Crystal & Space group & System & Method & Electronic heat capacity coefficient γ [mJ/(mol K²)] \\
\hline
Sc$_2$Co$_3$Ga & R$\bar{3}$m & - & PBEsol+DMFT & 19.506 \\
TiRhPt & Imm2 & - & PBEsol+DMFT & 7.680 \\
(110) Rh$_2$ZnGe surface & Fm$\bar{3}$m & d$_{slab}$ = 4.2 Å & PBEsol+DMFT & 5.264 \\
Sc4ZrTi3Co8 & Pm-3m & - & PBEsol+DMFT & 61.20 \\
LaNiON & Pmmm & - & PBEsol+DMFT & 6.292 \\
MgNiP & P4/nmm & - & PBEsol+DMFT & 4.419 \\
Pt5PdNi6 & Immm & - & PBEsol+DMFT & 91.18 \\
ScIrCoGa & F$\bar{4}$3m & - & PBEsol+DMFT & 2.168 \\